Computed values

Crystal & Symmetry & lab value & Method & Remark & Result \\
\hline
Co$_{6}$Ir & R$\bar{3}$m & - & r2SCAN & - & crystal density 11.15 g/cm^3; cohesive energy 5.01 eV atom⁻¹; DOS(E$_{F}$) 0.81 per eV per atom \\
Tl$_{2}$Pd$_{3}$S$_{4}$ & Fmmm & - & r2SCAN & - & crystal density 6.96 g/cm^3; energy relative to competing phases 19 meV/atom; cohesive energy 3.60 eV atom⁻¹ \\
CaHfSi$_{2}$O$_{7}$ & C2 & - & r2SCAN & - & crystal density 4.74 g/cm^3; energy relative to competing phases 1 meV/atom; cohesive energy 6.80 eV atom⁻¹ \\
amorphous Al$_{33}$Sr$_{8.8}$O$_{58.2}$ & - & - & r²SCAN+rVV10 & a learned potential made the glass & mass per unit volume 3.374 g/cm^3; modulus of elasticity 107.794 GPa; average cation CN 4.828; mean nearest-neighbour bond distance 2.035 Å; ΔE$_{f}$ -3.247 eV atom⁻¹ \\
LiBiPo$_{2}$ & R$\bar{3}$m & - & r²SCAN+rVV10 & - & crystal density 8.42 g/cm^3; energy relative to competing phases 29 meV/atom; cohesive energy 2.70 eV atom⁻¹ \\
La$_{5}$AlTe$_{4}$ & I4/m & - & r2SCAN & - & crystal density 5.96 g/cm^3; energy relative to competing phases 7 meV/atom; cohesive energy 4.79 eV atom⁻¹; DOS(E$_{F}$) 0.45 per eV per atom \\
fluorite-type TiH$_{2}$ & - & density = 3.75 g/cm³ (fcc) & r2SCAN & elastically unstable & crystal density 3.88 g/cm^3 \\
Pb$_{3}$F$_{4}$Br$_{2}$ & P$\bar{3}$m1 & - & HSE06 & - & crystal density 6.505 g/cm^3; mean nearest-neighbour (NN) spacing 2.675 Å; cell length a 4.264 Å; cell parameter along the c axis 13.90 Å; mean distance d$_{avg}$ of the 4 nearest atoms from the F site 2.595 Å \\
YCl$_{2}$ & R3m & - & r²SCAN+D4 & - & crystal density 3.42 g/cm^3; energy relative to competing phases 30 meV/atom \\
CrSnF$_{7}$ & C2/c & - & r²SCAN+U+rVV10 & - & crystal density 4.77 g/cm^3; energy relative to competing phases 9 meV/atom \\
W$_{5}$NbAl$_{2}$ & P$\bar{4}$m2 & - & r2SCAN & - & crystal density 14.15 g/cm^3; mean nearest-neighbour (NN) spacing 2.569 Å; cell length a 5.014 Å; cell parameter along the c axis 4.975 Å; mean distance d$_{avg}$ of the 14 nearest atoms from the Nb site 2.909 Å \\
amorphous GaGeSe (atomic ratio Ga:Ge:Se = 19:49:32) & - & - & r²SCAN+rVV10 & a learned potential made the glass & mass per unit volume 5.004 g/cm^3; modulus of elasticity 60.059 GPa; mean number of nearest neighbours 3.563; mean nearest-neighbour bond distance 2.475 Å; ΔE$_{f}$ -0.148 eV atom⁻¹ \\
Hf$_{7}$Zr$_{8}$WO$_{32}$ & I$\bar{4}$2m & - & r2SCAN & - & crystal density 8.33 g/cm^3; energy relative to competing phases 63 meV/atom; cohesive energy 7.54 eV atom⁻¹ \\
Sc$_{6}$WO$_{12}$ & R$\bar{3}$ & - & r2SCAN & - & crystal density 4.98 g/cm^3; energy relative to competing phases -10 meV/atom; cohesive energy 7.05 eV atom⁻¹ \\
LaNi$_{4}$In & Cmmm & - & r2SCAN & - & crystal density 8.536 g/cm^3; mean nearest-neighbour (NN) spacing 2.546 Å; cell length a 5.149 Å; b-axis length 8.973 Å; cell parameter along the c axis 4.114 Å; mean first-shell distance at the Ni site 2.675 Å \\
Lu2Ru2O7 & Fd-3m & - & r²SCAN+U & - & crystal density 8.66 g/cm^3; energy relative to competing phases -45 meV/atom \\